According to r²SCAN+rVV10, SnGe3S4 (P3m1) (remark: doubtful: it relaxed to a cell whose proportions differ from the given one's by over 8%) has a unit cell volume (8 atoms) of 197.7 Å³ and a volume per atom of 24.72 Å³. At the r²SCAN level, Zr3CSb (Cmcm) shows a unit cell volume of 376.0 Å³ and a number of atoms in the cell of 20. According to r²SCAN, Ag12CuIn3 (P4/mmm) has a unit cell volume of 284.1 Å³, a number of atoms in the cell of 16 and a volume per atom of 17.75 Å³. At the vdW-DF-cx level, LiAgNaSb (P63mc) shows a unit cell volume of 176.5 Å³, a number of formula units Z of 2 and a volume per atom of 22.07 Å³. At the r²SCAN+D3(BJ) level, TiYBr6 (R3) shows a unit cell volume (hexagonal axes, Z = 3) of 745.0 Å³ and a volume per atom of 31.04 Å³. At the GFN1-xTB (tight binding) level, Si7Ge2Sn5 (R3m) shows a unit cell volume (hexagonal axes) of 1089 Å³ and a number of atoms in the cell of 42. At the LDA level, K2S5 (C2/m) shows a unit cell volume of 315.0 Å³ and a number of formula units Z of 2. At the PBE+U level, VCoCu2F7 (Imma) shows a unit cell volume (44 atoms) of 573.8 Å³. According to r²SCAN+rVV10, PtK2At6 (P21/c) has a unit cell volume (18 atoms) of 711.9 Å³. According to r²SCAN+rVV10, RhCuLa2O6 (R-3) has a unit cell volume (hexagonal axes) of 359.4 Å³ and a number of atoms in the cell of 30. At the r²SCAN+D3(BJ) level, Sn2Al3RhLa3 (P-62m) shows a unit cell volume (Z = 1) of 219.2 Å³. At the r²SCAN+rVV10 level, CrW8 (I4/mmm) shows a unit cell volume of 276.4 Å³, a number of atoms in the cell of 18 and a volume per atom of 15.35 Å³. At the vdW-DF2 level, Cd2SSe (Cm) shows a unit cell volume of 481.8 Å³ and a number of formula units Z of 4. According to LDA, Bi3Hf2Sb3 (Cm) has a unit cell volume (Z = 2) of 405.2 Å³. According to PET-OMat-S (machine-learned potential), NiPt2TiSi4 (Pm) has a unit cell volume (Z = 1) of 117.8 Å³. According to r²SCAN, SrSiV2O8 (P-3m1) has a unit cell volume of 160.5 Å³, a number of atoms in the cell of 12 and a volume per atom of 13.38 Å³. According to PET-MAD-S 1.6 (machine-learned potential), V3Cu2 (I4/mmm) has a unit cell volume of 125.4 Å³ and a number of atoms in the cell of 10. At the PBEsol level, Mn3Nb2Ta (I4/mmm) shows a unit cell volume of 332.4 Å³, a number of formula units Z of 4 and a volume per atom of 13.85 Å³. According to r²SCAN, SnNi2ZrScSb (R3m) has a unit cell volume (hexagonal axes, Z = 3) of 340.4 Å³. At the PBE level, RhSr2O4 (I4/mmm) shows a unit cell volume (14 atoms) of 196.5 Å³. According to r²SCAN+rVV10, GaPdCaBa (R3m) has a unit cell volume (hexagonal axes, Z = 3) of 394.6 Å³. At the PBEsol level, GeSi11 (P3m1) shows a unit cell volume of 243.8 Å³ and a number of formula units Z of 1. At the SevenNet-l3i5 (machine-learned potential) level, Au2Li (P-3m1) shows a unit cell volume of 50.21 Å³ and a number of formula units Z of 1. At the PBE+U level, Rb2Li3FeO4 (Ibam) shows a unit cell volume (Z = 4) of 572.8 Å³ and a volume per atom of 14.32 Å³.